First-principles data

We ran DFT (r2SCAN) on Pd₃TaTi₂Si₂Ge [Pm] and found that its unit cell volume is 135.9 Å³ and its number of formula units Z is 1.
We ran MS1 on Pt₆Te₅S [R32] and found that its unit cell volume (hexagonal axes) is 737.6 Å³ and its number of formula units Z is 3.
When Zr2Rh3Si [R-3m] is calculated with DFT (r2SCAN), the unit cell volume (hexagonal axes) is 285.8 Å³, the number of formula units Z is 3 and the volume per atom is 15.88 Å³.
We ran DFT (r2SCAN) on alamosite (lead(II) metasilicate) and found that its unit cell volume (60 atoms) is 895.2 Å³.
We ran DFT-PBEsol on AgRhRu₂ [Pmmm] and found that its unit cell volume is 56.77 Å³ and its number of formula units Z is 1.
We ran r2SCAN+U on Ga2Mo3O12 [P2/c] and found that its unit cell volume is 376.7 Å³, its number of atoms in the cell is 34 and its volume per atom is 11.08 Å³.
When NbTaP₂ [Imm2] is calculated with PET-MAD-S 1.6 (machine-learned potential), the unit cell volume (8 atoms) is 126.9 Å³ and the volume per atom is 15.86 Å³.
We ran DFT (r2SCAN) on GaCa₆N₅ [P6₃/mcm] and found that its unit cell volume (Z = 2) is 415.2 Å³ and its volume per atom is 17.30 Å³.
We ran SevenNet-l3i5 (machine-learned potential) on CrAu3 [Pm-3m] and found that its unit cell volume is 70.25 Å³, its number of formula units Z is 1 and its volume per atom is 17.56 Å³.
When TaPd [P4/mmm] is calculated with SevenNet-l3i5 (machine-learned potential), the unit cell volume is 32.96 Å³ and the number of formula units Z is 1.
We ran DFT-PBEsol on Ir8Ni3 [C2/m] and found that its unit cell volume (Z = 2) is 289.8 Å³.
We ran DFT-PBE on cryolite-type ScNa₃Cl₆ and found that its unit cell volume is 492.4 Å³ and its number of formula units Z is 2.
When WMoSr₂O₆ [P1̄] is calculated with hybrid DFT (HSE06), the unit cell volume (10 atoms) is 124.7 Å³.
We ran DFT-PBE on GaAg₂Li [Fm3̄m] and found that its unit cell volume (16 atoms) is 259.3 Å³.
When titanium(IV) oxide [Pnma] is calculated with GFN1-xTB (tight binding) (remark: doubtful: it relaxed to a cell whose proportions differ from the given one's by over 8%), the unit cell volume (Z = 4) is 178.2 Å³ and the volume per atom is 14.85 Å³.
We ran DFT-PBEsol on PdPt₃GeSi₃ [Pm] and found that its unit cell volume is 120.8 Å³ and its number of atoms in the cell is 8.
We ran PET-OMAD-S (machine-learned potential) on AlNaSe₂ [I4/mcm] and found that its unit cell volume (Z = 4) is 358.4 Å³ and its volume per atom is 22.40 Å³.
We ran DFT (r2SCAN) on Ga₂InAs₃ [Imm2] and found that its unit cell volume (Z = 2) is 294.5 Å³.
When HfTiCP [P4/mmm] is calculated with DFT (r2SCAN), the unit cell volume (Z = 1) is 57.24 Å³ and the volume per atom is 14.31 Å³.
When Ta₈NiC₄S₈ [R3̄m] is calculated with DFT (r2SCAN), the unit cell volume (hexagonal axes, Z = 3) is 964.5 Å³ and the volume per atom is 15.31 Å³.
When Tl2MoS4 [Pnma] is calculated with r2SCAN+rVV10, the unit cell volume is 760.2 Å³, the number of formula units Z is 4 and the volume per atom is 27.15 Å³.
We ran DFT (r2SCAN) on AlPtTi₂ [P4/mmm] and found that its unit cell volume (Z = 1) is 62.36 Å³.
We ran DFT (r2SCAN) on Hf₄C₃ [R3̄m] and found that its unit cell volume (hexagonal axes) is 298.6 Å³, its number of atoms in the cell is 21 and its volume per atom is 14.22 Å³.
When smithsonite (zinc(II) carbonate) is calculated with DFT-PBE, the unit cell volume (hexagonal axes) is 294.3 Å³, the number of atoms in the cell is 30 and the volume per atom is 9.811 Å³.
We ran optB86b-vdW on CuSbTe [C2/m] and found that its unit cell volume (12 atoms) is 331.8 Å³.
When NaCdF3 [Pna21] is calculated with DFT (r2SCAN), the unit cell volume is 273.6 Å³, the number of atoms in the cell is 20 and the volume per atom is 13.68 Å³.
When Rh₆TiV [P4/mmm] is calculated with DFT-PBEsol, the unit cell volume is 107.7 Å³ and the number of formula units Z is 1.
When In₃AgLa₂ [P3m1] is calculated with DFT-PBEsol, the unit cell volume is 159.8 Å³ and the number of atoms in the cell is 6.
When PtRhCr₂ [Cmmm] is calculated with TM (remark: not the ground state; doubtful), the unit cell volume is 102.7 Å³ and the number of atoms in the cell is 8.
When ZrB₈ [P3̄m1] is calculated with DFT (r2SCAN), the unit cell volume is 75.69 Å³ and the number of formula units Z is 1.
When ZnLiCsO₂ [I4̄m2] is calculated with PET-OMAD-S (machine-learned potential), the unit cell volume is 148.1 Å³ and the number of atoms in the cell is 10.
When RuW [Imma] is calculated with DFT-PBEsol, the unit cell volume (Z = 4) is 118.7 Å³.